First-principles data

## rhombohedral MnTiB₂O₆ (R-3)
r2SCAN+U and HSE06 results
ν of the strongest IR band: 1205 1/cm
intensity of the strongest IR band: 6805 km/mol
infrared intensity sum: 13211 km/mol
largest ωLO among the polar modes: 1397 1/cm

## Ti5Pb3 (P63/mcm), -1.2% uniaxial strain along [0001]
r2SCAN results
density of states within about 0.4 eV of the Fermi energy: 0.939 states/eV per atom
ΔE vs. the undeformed cell: 1.872 meV per atom
applied uniaxial stress (σ > 0 for tension): -2.217 GPa

## tetragonal Ta₂Ca₃O₈ (I4₁/a)
HSE06 results
calculated minimum direct band gap: 5.89 eV
density: 5.91 g/cm³
decomposition energy (negative if stable): 19 meV per atom

## Cr3FeAl2 (P4mm)
r2SCAN results
average volume per atom: 13.1 Å³/atom

## rhombohedral Np₃URb₃S₈ (R-3m)
r2SCAN+rVV10 results
formation enthalpy: -1.90 eV atom⁻¹

## tetragonal ordered Pd₂AgZn₀.₅Hg₀.₅ (P4/mmm)
LDA results
average volume per atom: 15.0 Å³/atom

## orthorhombic NpSrTl₂F₈ (Pmmm)
r2SCAN results
energy above the convex hull: 23 meV per atom
E_coh: 4.82 eV atom⁻¹
density: 6.84 g/cm³
ΔHf (incl. SOC): -3.336 eV atom⁻¹

## tetragonal RhNiTa₂ (P4mm)
r2SCAN results
formation enthalpy: -0.38 eV atom⁻¹